Simulation summary

[HSE06] La4TiO4Se4 (C2/m): computed band gap Eg = 1.5 eV
[r2SCAN+rVV10] Cu3GaTe4 (Pmn21): computed band gap Eg = 0.0 eV
[HSE06] AuBi2As (R3m): computed band gap Eg = 0.0 eV
[r2SCAN] Sc2Mg3Al2 (Cmmm): computed band gap Eg = 0.0 eV
[HSE06] SrCaCuO2Br2 (I4mm): computed band gap Eg = 2.9 eV
[r2SCAN] ordered Ba0.5Ca0.5Te (R-3m): computed band gap Eg = 1.9 eV
[HSE06] ABW-type RbAlSiO4: computed band gap Eg = 6.2 eV
[HSEsol] ScTa2Ga4 (I4/mmm): computed band gap Eg = 0.0 eV
[HSE06] Al6Si5 (R-3c), on the lattice of Al6Ge5: computed band gap Eg = 1.0 eV
[HSE06] CdSnZn2Te4 (I-4), +1.5% biaxial strain in the (001) plane, other dimensions held: computed band gap Eg = 0.9 eV
[HSE06] RbLiZnO2 (I-4m2): computed band gap Eg = 3.9 eV
[vdW-DF-cx] Ag2Zn3Al (R-3m): computed band gap Eg = 0.0 eV
[HSE06] Nb2NiOsSn2 (I-42d): computed band gap Eg = 0.6 eV
[HSE06] Y2Fe2O5F2 (I41/amd): computed band gap Eg = 2.3 eV
[r2SCAN] Sr3CdS4 (P-43m): computed band gap Eg = 2.5 eV
[HSE06] CdZn4Te4Se (Imm2): computed band gap Eg = 2.0 eV
[r2SCAN+rVV10] Ga5BiP4 (P21): computed band gap Eg = 1.2 eV
[DD-RSH-CAM] CsHSe (P-1): computed band gap Eg = 5.3 eV
[r2SCAN] HoAuIn (P-62m) (remark: 4f levels left out): computed band gap Eg = 0.0 eV
[HSE06] K2AuPO4 (P21/m): computed band gap Eg = 3.2 eV
[r2SCAN] Rb2PdPu3O12 (C2/m): computed band gap Eg = 0.0 eV
[HSE06] MgTe (Pm-3n): computed band gap Eg = 3.0 eV [experimental value: MgTe (phase not stated): band gap = 3.5 eV (approximate)]
[HSE06] Ag2ZnSiTe4 (I-42m): computed band gap Eg = 0.9 eV
[GW (G0W0@r2SCAN)] Al2O3 (C2/m), on the lattice of Ga2O3: computed band gap Eg = 6.5 eV [experimental value: unstrained Al2O3 (θ, C2/m): band gap = 7.4 eV]